compound, space group, system, expt., theory, result
PSiV, P4/nmm, -, -, r²SCAN, density 4.61 g/cm3; energy above the lowest-energy combination of other phases 78 meV per atom; cohesive energy 4.78 eV/atom; DOS at E_F 0.16 per eV per atom
F2Ge, Pnma, -, "F2Ge (P212121): cohesive energy 4.19 eV per atom (heats of formation); F2Ge (orthorhombic, P212121): density 3.64 g/cm³ (298 K)", r²SCAN+rVV10, density 3.47 g/cm3; energy above the lowest-energy combination of other phases 77 meV per atom; cohesive energy 4.09 eV/atom
CrF2, P21/c, -, density 3.79 g/cm³ (298 K), r²SCAN+U, density 3.81 g/cm3; energy above the lowest-energy combination of other phases 14 meV per atom
Ba2O5U, C2/c, NM calculation, -, GGA-PBE, density 5.72 g/cm3; cohesive energy 6.28 eV/atom